Simulation summary

| Compound | Space group | Functional | Real part of the dielectric function at 633 nm | Im(ε) at 633 nm |
|---|---|---|---|---|
| monoclinic Al3Ga2Hf2 | No. 12 | DFT (r2SCAN) | 6.0 | 21 |
| tetragonal MoNb4Sb4 | No. 87 | DFT (r2SCAN) | 4.3 | 20 |
| orthorhombic GaZn2Ca2 | No. 71 | DFT (r2SCAN) | -12 | 19 |
| tetragonal Al3RhNi2 | No. 123 | DFT (r2SCAN) | -3.0 | 8.8 |
| LaZn2Sb2 | Cmcm | DFT (r2SCAN) | 6.2 | 27 |
| Mg2RhSi3 | P63/mmc | DFT (r2SCAN) | 16 | 29 |
| tetragonal GaY2 | No. 140 | DFT (r2SCAN) | -0.76 | 9.7 |
| Hf3Zn2Al | P4/mmm | DFT (r2SCAN) | -0.65 | 20 |
| tetragonal Ni2DySi2 | No. 139 | DFT (r2SCAN) | -1.6 | 9.8 |
| hexagonal ZnTi5Sb3 | No. 193 | DFT (r2SCAN) | 0.03 | 16 |
| rhombohedral Ga5Zn12Ca2 | No. 166 | DFT (r2SCAN) | -20 | 36 |
| BaSn4 | I4/mmm | DFT (r2SCAN) | 0.78 | 19 |
| orthorhombic SnPt2Sc | No. 59 | DFT (r2SCAN) | 0.52 | 17 |
| cubic Zn4As2P | No. 227 | DFT (r2SCAN) | 5.0 | 6.0 |
| inverse perovskite InTi3C | - | DFT (r2SCAN) | 13 | 18 |
| Ba2RuCuGa6 | R-3m | DFT (r2SCAN) | 3.5 | 19 |